| Crystal | Symmetry | Functional | Result |
|---|---|---|---|
| YPd$_8$Zn$_2$ | C2/m, monoclinic | r2SCAN | ρλ figure of merit along the worst transport axis 25.9 ×10⁻¹⁶ Ω m² |
| CoRuRh2Ir4 | P2/m | r2SCAN | ρλ figure of merit along the worst transport axis 11.1 ×10⁻¹⁶ Ω m² |
| ScMg$_3$Au$_{12}$ | P4/mmm, tetragonal | r2SCAN | ρλ figure of merit along the worst transport axis 15.9 ×10⁻¹⁶ Ω m² |
| Ti3RhC | Cmcm | r2SCAN | ρλ figure of merit along the worst transport axis 17.1 ×10⁻¹⁶ Ω m² |
| Mg$_2$Ir$_5$SnB$_2$ | P4/mbm, tetragonal | r2SCAN | ρλ figure of merit along the worst transport axis 40.0 ×10⁻¹⁶ Ω m² |
| Ta$_2$WFe | P4/mmm, tetragonal | r2SCAN | ρλ figure of merit along the worst transport axis 10.4 ×10⁻¹⁶ Ω m²; degree of transport spin polarisation -18 % |
| Ca$_6$MgIn$_3$ | P2$_1$/m, monoclinic | r2SCAN | ρλ figure of merit along the worst transport axis 83.7 ×10⁻¹⁶ Ω m² |
| LaRu$_2$GeC | Cmcm, orthorhombic | r2SCAN | ρλ figure of merit along the worst transport axis 27.3 ×10⁻¹⁶ Ω m² |
| Au$_3$Sn$_2$Bi | P2$_1$/m, monoclinic | r2SCAN | ρλ figure of merit along the worst transport axis 13.7 ×10⁻¹⁶ Ω m² |
| Sr5Zn2Ga5 | C2/m | r2SCAN | ρλ figure of merit along the worst transport axis 45.9 ×10⁻¹⁶ Ω m²; degree of transport spin polarisation -12 % |
| SrRh$_2$Ga$_3$ | Cmcm, orthorhombic | r2SCAN | ρλ figure of merit along the worst transport axis 24.2 ×10⁻¹⁶ Ω m² |
| SrMg$_2$Ag$_9$ | R$\bar{3}$m, rhombohedral | r2SCAN | ρλ figure of merit along the worst transport axis 18.0 ×10⁻¹⁶ Ω m² |
| Ti$_6$C$_3$O$_2$ | C2/m, monoclinic | r2SCAN | ρλ figure of merit along the worst transport axis 24.4 ×10⁻¹⁶ Ω m² |
| Y3RuGa3Si2 | P-62m | r2SCAN | ρλ figure of merit along the worst transport axis 34.9 ×10⁻¹⁶ Ω m² |
| V$_2$Pt$_9$Zn | P4/mmm, tetragonal | r2SCAN | ρλ figure of merit along the worst transport axis 23.6 ×10⁻¹⁶ Ω m² |
| CaHf$_4$Ir$_5$ | P4/mmm, tetragonal | r2SCAN | ρλ figure of merit along the worst transport axis 16.9 ×10⁻¹⁶ Ω m² |
| Rh$_7$Bi$_4$S$_4$ | C2/m, monoclinic | r2SCAN | ρλ figure of merit along the worst transport axis 34.7 ×10⁻¹⁶ Ω m² |
| Mg$_5$Cu | C2/m, monoclinic | r2SCAN | ρλ figure of merit along the worst transport axis 12.0 ×10⁻¹⁶ Ω m² |
| Y$_2$RhGe$_3$ | Pmm2, orthorhombic | r2SCAN | ρλ figure of merit along the worst transport axis 30.8 ×10⁻¹⁶ Ω m² |
| ScPdP | Pnma, orthorhombic | r2SCAN | ρλ figure of merit along the worst transport axis 764 ×10⁻¹⁶ Ω m² |
| MgTi5Ga3 | P63/mcm | r2SCAN | ρλ figure of merit along the worst transport axis 43.3 ×10⁻¹⁶ Ω m² |
| La$_5$Rh$_2$In$_2$ | Cmce, orthorhombic | r2SCAN | ρλ figure of merit along the worst transport axis 38.4 ×10⁻¹⁶ Ω m² |
| CaIn$_2$ | P6$_3$/mmc, hexagonal | r2SCAN | ρλ figure of merit along the worst transport axis 135 ×10⁻¹⁶ Ω m² |
| Zr$_6$VTe$_2$ | P$\bar{6}$2m, hexagonal | r2SCAN | ρλ figure of merit along the worst transport axis 68.2 ×10⁻¹⁶ Ω m² |
| ScTi2TaN4 | P2/m | r2SCAN | ρλ figure of merit along the worst transport axis 8.76 ×10⁻¹⁶ Ω m² |
| Au$_2$InSn$_3$ | Ibam, orthorhombic | r2SCAN | ρλ figure of merit along the worst transport axis 15.7 ×10⁻¹⁶ Ω m² |
| Cu5InSi | P4/mmm | r2SCAN | ρλ figure of merit along the worst transport axis 10.2 ×10⁻¹⁶ Ω m² |
| ZrNi$_2$In$_5$ | I4/mmm, tetragonal | r2SCAN | ρλ figure of merit along the worst transport axis 28.4 ×10⁻¹⁶ Ω m² |
| Sc3ZrZn2 | P4/mmm | r2SCAN | ρλ figure of merit along the worst transport axis 26.0 ×10⁻¹⁶ Ω m² |
| CaCoNiAs$_2$ | I$\bar{4}$m2, tetragonal | r2SCAN | ρλ figure of merit along the worst transport axis 18.8 ×10⁻¹⁶ Ω m²; degree of transport spin polarisation 44 % |
| Y2MnCoGe2C | Cm | r2SCAN | ρλ figure of merit along the worst transport axis 79.3 ×10⁻¹⁶ Ω m² |
| Ti$_5$Ir$_4$Cu | P4/mmm, tetragonal | r2SCAN | ρλ figure of merit along the worst transport axis 35.9 ×10⁻¹⁶ Ω m² |